DFT results

- α-bismuth iron oxide, (112̄0) surface, O termination above O and O, from the bulk band edges: DFT-HSE06 surface IP 7.29 eV
- KBa₃Zr₃O₈F₃ (space group P4/nmm), (001) surface: r2SCAN+rVV10 surface IP 4.19 eV
- anti-K2NiF4-type Ca₄P₂O, (001) surface, Ca termination above P, from the bulk band edges: DFT-r2SCAN surface IP 3.65 eV
- ordered Mg₀.₂Zn₀.₈Se (space group I4̄), (100) surface, 13.5-Å-thick slab: DFT-r2SCAN surface IP 5.99 eV
- Sr₄RhO₆ (space group R3̄c), (101̄1) surface, Sr termination above 2 O, from the bulk band edges: DFT-HSE06 surface IP 4.72 eV
- yttrium cyanamide (space group R3̄c), (011̄2) surface, N termination above C, from the bulk band edges: DFT-r2SCAN surface IP 6.55 eV
- ordered In₀.₈₇₅Ga₀.₁₂₅P (space group F4̄3m), (110) surface, In₃GaP₄ termination above P, from the bulk band edges: DFT-HSE06 surface IP 5.64 eV
- Zn4SbAsI2 (space group I-42m), (001) surface: r2SCAN+rVV10 surface IP 5.35 eV
- CsTi2Cl7 (space group P21/m), (001) surface, ending in CsCl3 over Ti2Cl, from the bulk band edges: DFT-HSE06 surface IP 6.39 eV
- chromium thiochloride (space group P3m1), ultrathin sheet, 3L: rVV10 (remark: doubtful) surface IP 6.44 eV
- Rb₂Co₂PtTe₆ (space group P3̄1m), (0001) surface, spin-unpolarized: DFT-r2SCAN surface IP 0.92 eV
- Sr₂Ti₂As₂OF₂ (space group I4/mmm), (103) surface, As termination above F, from the bulk band edges: DFT-r2SCAN surface IP 3.74 eV
- Er₂Cu₂O₅ (space group Pna2₁), (100) surface, half a plane of O termination above Cu, Er, half a plane of O, O, 2 O, Er, Cu, Cu, Er, 2 O, O, 2 O, Er, Cu, Cu, Er, 2 O, O, 2 O, Er, Cu, Cu, Er, 2 O and O, from the bulk band edges: DFT-HSE06 (remark: 4f levels left out) surface IP 6.71 eV
- KAlSiO₄ (space group P31c), (112̄0) surface, O termination above KAlSiO, from the bulk band edges: DFT-HSE06 surface IP 8.88 eV
- CdHg₂SeTe₂ (space group Cmc2₁), (010) surface, 11.7-Å-thick slab: HSE12s surface IP 5.63 eV
- CdZn2Se3 (space group Cmc21), (010) surface: r2SCAN+rVV10 surface IP 5.93 eV
- ordered Cd₀.₅Zn₀.₅GeP₂ (space group I4̄), (110) surface, CdGeP₂ termination above P, from the bulk band edges: DFT-HSE06 surface IP 5.59 eV
- CNAS (Ca₃Al₃NbSi₂O₁₄), (101̄0) surface, O termination above Ca, from the bulk band edges: DFT-r2SCAN surface IP 7.80 eV
- Cs₂RbFeF₆ (space group Fm3̄m), (110) surface: r2SCAN+U surface IP 6.44 eV
- gallium(III) arsenate (space group C222₁), (110) surface, GaO termination above O, from the bulk band edges: DFT-HSE06 surface IP 10.03 eV
- AgBS₂ (space group R3c), (112̄0) surface, Ag termination above AgS, from the bulk band edges: DFT-HSE06 surface IP 5.68 eV
- magnesium dinitrate (space group Pa3̄), (111) surface, 3 O termination above N₃O₃, from the bulk band edges: DFT-r2SCAN surface IP 8.43 eV
- LaCrSe₃ (space group Pnma), (010) surface, 5.9-Å-thick slab: DFT-HSE06 surface IP 5.67 eV
- C₉H₁₀AgNO₂ (space group P2₁), (012) surface, H (out of CNH₃) termination above H, C (out of CH₂), C, 2 H, H (out of CH₄), C, OH, ONH, half a plane of C, Ag₂C₂ (out of Ag₂C₃H₂), C₂O, CH, CNH₂ (out of CNH₃) and 2 H, from the bulk band edges: DFT-HSE06 surface IP 5.87 eV
- ZnBeSi₂N₄ (space group Pc), (010) surface: DFT-r2SCAN surface IP 5.81 eV
- PbBiVO₅ (space group C2/m), (110) surface, Bi termination above O, from the bulk band edges: DFT-r2SCAN surface IP 5.39 eV
- AlGeP (space group P3m1), (101̄1) surface, Al termination above P, from the bulk band edges: DFT-r2SCAN surface IP 5.54 eV
- ordered Hf₀.₆Ti₀.₄S₀.₈Se₁.₂ (space group Cm), ultrathin sheet, 1-layer slab: r2SCAN+D3(BJ) surface IP 5.83 eV
- AgCu3In4Te8 (space group P1), (102) surface, ending in Te over Cu2In2Te2, from the bulk band edges: r2SCAN+rVV10 surface IP 4.89 eV
- Fe₂WO₆ (space group P4₂/mnm), (110) surface: r2SCAN+U surface IP 7.89 eV
- FeNbF₆ (space group P1̄), (1̄11) surface, F termination above 2 F, from the bulk band edges: DFT-HSE06 surface IP 6.25 eV
- germanium (space group P4₃2₁2), (001) surface, Ge termination above Ge, from the bulk band edges: DFT-HSE06 surface IP 5.29 eV; vs measured: Ge (Fd-3m): surface ionisation energy = 4.9 eV (sum of gap and electron affinity)